Simulation summary

* Y₆MgZn₂ (space group Immm, no. 71): DFT (r2SCAN) energy above the ground-state hull 39 meV atom⁻¹, cohesive energy (E_coh) 3.43 eV atom⁻¹, total DOS at the Fermi energy 0.87 per eV per atom, bare Sommerfeld coefficient 18.45 mJ/(mol K²), density ρ 4.55 g/cc
* Ni₂Pt₂Al (space group C2/m, no. 12): PBEsol+DMFT Sommerfeld coefficient γ 19.360 mJ/(mol K²)
* Sr₂YPdO₆ (space group P2₁/c, no. 14): DFT (r2SCAN) energy above the ground-state hull 56 meV atom⁻¹, cohesive energy (E_coh) 5.25 eV atom⁻¹, total DOS at the Fermi energy 0.53 per eV per atom, bare Sommerfeld coefficient 12.5 mJ/(mol K²), density ρ 5.66 g/cc
* ZrV6Sn4 (space group R-3m): DFT (r2SCAN) energy above the ground-state hull 39 meV atom⁻¹, cohesive energy (E_coh) 4.46 eV atom⁻¹, total DOS at the Fermi energy 0.44 per eV per atom, bare Sommerfeld coefficient 11.6 mJ/(mol K²), density ρ 7.57 g/cc, ΔHf (incl. SOC) -0.211 eV atom⁻¹
* CdSiPAs (space group I2₁2₁2₁, no. 24): PET-OMAD-S (machine-learned potential) lowest zone-center optical phonon frequency (negative if imaginary) 49.29 cm⁻¹, linear CTE α_avg (300 K) 5.971 ppm/K, heat-capacity-weighted average of the mode Grüneisen parameters at 300 K 0.786, isobaric heat capacity Cp at T = 300 K 88.80 J/(mol K), standard entropy at 298.15 K 122.52 J/(mol K)
* La₂MgAu₃Zn₄ (space group P-4m2, no. 115): DFT (r2SCAN) energy above the ground-state hull 45 meV atom⁻¹, cohesive energy (E_coh) 3.13 eV atom⁻¹, total DOS at the Fermi energy 0.59 per eV per atom, bare Sommerfeld coefficient 13.9 mJ/(mol K²), density ρ 9.17 g/cc, ΔHf (incl. SOC) -0.577 eV atom⁻¹
* La₆AuGa (space group I4/mmm, no. 139): DFT (r2SCAN) energy above the ground-state hull 71 meV atom⁻¹, cohesive energy (E_coh) 4.09 eV atom⁻¹, total DOS at the Fermi energy 0.97 per eV per atom, bare Sommerfeld coefficient 18.24 mJ/(mol K²), density ρ 7.38 g/cc, ΔHf (incl. SOC) -0.356 eV atom⁻¹
* Sc₆IrAl₃ (space group P2₁/m, no. 11): DFT (r2SCAN) energy above the ground-state hull 47 meV atom⁻¹, cohesive energy (E_coh) 4.74 eV atom⁻¹, total DOS at the Fermi energy 0.59 per eV per atom, bare Sommerfeld coefficient 13.9 mJ/(mol K²), density ρ 4.56 g/cc, ΔHf (incl. SOC) -0.529 eV atom⁻¹
* Ca₂Cu₃O₅ (space group Cmmm, no. 65): DFT (r2SCAN) crystal density (300 K) 4.88 g/cc, static bulk modulus 112 GPa, B(0 K) 108 GPa, B(300 K) 105 GPa, Cp at 300 K 211 J/(mol K), specific heat capacity at 300 K 0.601 kJ/(kg K)
* Er₂Al (space group Pnma, no. 62): DFT (r2SCAN) energy above the ground-state hull 0.0 meV atom⁻¹, total DOS at the Fermi energy 0.71 per eV per atom, bare Sommerfeld coefficient 4.98 mJ/(mol K²), density ρ 7.90 g/cc; vs measured: density = 8.062 g/cm³ (X-ray density)
* orthorhombic PbCl₂: DFT (PBEsol) lowest zone-center optical phonon frequency (negative if imaginary) 24.16 cm⁻¹, linear CTE α_avg (300 K) 25.82 ppm/K, heat-capacity-weighted average of the mode Grüneisen parameters at 300 K 1.359, isobaric heat capacity Cp at T = 300 K 74.88 J/(mol K), standard entropy at 298.15 K 133.74 J/(mol K); vs measured: linear thermal expansion coefficient = 31 10⁻⁶/K (293 to 393 K), heat capacity = 77.1 J/(mol K) (298 K), standard entropy = 32.6 cal/(mol K) (single crystal, 298 K)
* La₂PtIn₈ (space group P4/mmm, no. 123): DFT (r2SCAN) energy above the ground-state hull 1 meV atom⁻¹, cohesive energy (E_coh) 3.58 eV atom⁻¹, total DOS at the Fermi energy 0.37 per eV per atom, bare Sommerfeld coefficient 9.7 mJ/(mol K²), density ρ 8.24 g/cc, ΔHf (incl. SOC) -0.605 eV atom⁻¹